Calculated properties

When ordered Ba0.5Sr0.5O (No. 166) is calculated with r²SCAN, the mean force-constant self-term for Ba is 97 N/m, the mean force-constant self-term for Sr is 104 N/m and the mean force-constant self-term for O is 70 N/m.
We ran r²SCAN on Nb2Pd3Se8 (No. 55) and found that its one-dimensional r.m.s. amplitude of vibration of palladium atoms at 298 K is 0.096 angstrom, its one-dimensional r.m.s. amplitude of vibration of niobium atoms at 298 K is 0.086 angstrom and its one-dimensional r.m.s. amplitude of vibration of selenium atoms at 298 K is 0.097 angstrom.